Calculated properties

Sn6ScPu (P4/mmm); DFT-r2SCAN; magnitude of ms(Pu) with SOC: 5.03 μB
GaHg2CuTe4 (Cm); DFT-HSE06; E_f: -0.31 eV atom⁻¹
(22-3)-oriented BeSiAsP surface (Cc); DFT-r2SCAN; specific surface energy: 1.14 J m-2
ZnSr4Ba (P4/mmm); DFT-r2SCAN; minimum Sr–Zn interatomic distance: 3.43 angstrom; first-neighbor distance r(Sr–Sr): 3.68 angstrom; first-neighbor distance r(Ba–Ba): 4.09 angstrom
Zn3Ir2Mg2 (C2/m); DFT-r2SCAN; D(EF) with spin-orbit interaction: 0.25 per eV per atom; cohesive energy Ec including the spin-orbit interaction: 3.25 eV atom⁻¹
In3PdCa3Si2 (P-62m); DFT-r2SCAN; E_f: -0.62 eV atom⁻¹
CrRbP2Se5S2 (C2); r²SCAN+rVV10; Vzz(Rb): 3.06 ×10²¹ V/m²; asymmetry parameter of the electric field gradient at Rb: 0.82; Rb NQCC (absolute value): 9.89 MHz; highest Rb NQR frequency: 5.48 MHz; Vzz(Cr): -0.34 ×10²¹ V/m²; asymmetry parameter of the electric field gradient at Cr: 0.18
CaSnO3 (calcium tin oxide) (I4/mcm); DFT-r2SCAN; calculated Eg (direct): 3.11 eV; calculated band gap with SOC: 3.11 eV; vs measured: CaSnO3 (perovskite, Pnma): optical gap 4.44 eV